DFT results

With HSE06, we obtain for Ca3CoC4 (C2/m) (remark: without LO-TO splitting) a top optical phonon of 1678 cm⁻¹. With HSE06 with spin–orbit coupling, we obtain for valence-band holes in TiS2 (R-3m) a highest power factor over relaxation time (300 K) of 10 ×10¹⁰ W/(m K² s), a highest power factor over relaxation time (600 K) of 28 ×10¹⁰ W/(m K² s) and a highest power factor over relaxation time (900 K) of 48 ×10¹⁰ W/(m K² s). Calculations on Rb3BAsP (Cc) with r²SCAN+rVV10 shifted to the HSE06 gap yield a refractive index at long wavelengths of 2.16, an electronic permittivity of 4.67, a refractive index at 589 nm of 2.42, a birefringence at long wavelengths of 0.599, a birefringence at 589 nm of 0.962 and an onset of direct absorption at 1 per μm of 2.65 eV. With r²SCAN, we obtain for Mg2AgZn (Pmmm) a highest NQR line (Zn) of 0.302 MHz. Calculations on Y4O4S3 (Amm2) with HSE06 yield a net moment of 0.00 μB per atom. With r²SCAN+rVV10, we obtain for TlSrAcBr6 (P-31c) a volume of 40.0 Å³ per atom. Calculations on LaNiCu (P-6m2) with r²SCAN yield a shear modulus of 14.6 GPa, a Young's modulus of 41.4 GPa, a Poisson ratio of 0.42, a density of 7.29 g/cm³, a hydrostatic bulk modulus of 79.8 GPa and a universal anisotropy index of 1.3. With HSEsol, we obtain for MgLaIrGe2 (I-4m2) (+2.4% [001] uniaxial strain) a calculated band gap of 0.00 eV.